Simulation summary

With r2SCAN, we obtain for Lu2In (P63/mmc) a volume of 25.9 Å³ per atom.

With r2SCAN, we obtain for AsGd3O3 (C2/m, no. 12) a volume of 18.3 Å³ per atom.

With r2SCAN, we obtain for As2OSr4 (I4/mmm, no. 139) a volume of 27.4 Å³ per atom.

Calculations on MoN4V2Zr (P-6m2, no. 187) with r2SCAN yield a volume of 9.9 Å³ per atom.

With HSE06, we obtain for Cs3RbS2 (P-4m2, no. 115) a volume of 44.0 Å³ per atom.

Calculations on HgMgO8S2 (C2/m, no. 12) with r2SCAN yield a volume of 13.0 Å³ per atom.

Calculations on Y8P3Te4S (R-3m) with r2SCAN+rVV10 yield a volume of 25.5 Å³ per atom.

Calculations on Cd2MgSe4Zn (Pm, no. 6) (pressure: 1 GPa) with PET-MAD-S 1.6 (machine-learned potential) yield a volume of 26.1 Å³ per atom.

With MACE-MPA-0+D3(BJ) (machine-learned potential), we obtain for Au2Se4SiZn (Pmn2_1, no. 31) (-2% [001] uniaxial strain) a volume of 22.9 Å³ per atom.

Calculations on MgCdTe2 (P-4m2) with r2SCAN+rVV10 yield a volume of 34.0 Å³ per atom.

With B3LYP, we obtain for Ga3Sc5 (P6_3/mcm, no. 193) a volume of 21.8 Å³ per atom.

Calculations on Ti2CuIn (I4/mmm) with r2SCAN yield a volume of 16.6 Å³ per atom.